First-principles data

We ran DFT (r2SCAN) on Y$_2$RhSi$_2$ [C2/m] and found that its cell volume (20 atoms) is 392.6 Å³ and its volume per atom is 19.63 Å³.
We ran DFT (PBE) on O3-NaTiO2 [R-3m] and found that its unit cell volume (hexagonal axes) is 128.7 Å³ and its number of atoms in the cell is 12.
When AlB2-type holmium diboride is calculated with r²SCAN+rVV10, the volume of the conventional unit cell is 35.43 Å³, the number of atoms in the cell is 3 and the volume per atom is 11.81 Å³.
We ran DFT (r2SCAN) on Cu$_4$Au$_5$Zn$_4$ [I4/m] and found that its unit cell volume is 381.7 Å³ and its number of formula units Z is 2.
When Ga$_2$CCl$_2$ [P-3m1] is calculated with r²SCAN+rVV10, the unit cell volume (5 atoms) is 79.18 Å³.
When Al$_2$PSb [Pmc2$_1$] is calculated with PET-MAD-S 1.6 (machine-learned potential), the volume of the conventional unit cell is 197.6 Å³ and the number of formula units Z is 2.
When Rh$_4$NiAl$_5$ [P4/mmm] is calculated with DFT (r2SCAN), the unit-cell volume (10 atoms) is 129.3 Å³ and the volume per atom is 12.93 Å³.
We ran GAM on Hg$_2$GeTe$_4$ [I-4] and found that its unit cell volume (14 atoms) is 524.9 Å³.